First-principles data

monoclinic ZrO₂ / SevenNet-l3i5 (machine-learned potential) / unit cell volume (Z = 4): 146.8 Å³ / volume per atom: 12.23 Å³